First-principles data

[r²SCAN, against HSE06's band edges] BiAsO4 [I41/amd], Ge on As's site: dopant acceptor level above the VBM = 0.57 eV, energy separation between the deepest defect level and the nearest band edge = 0.57 eV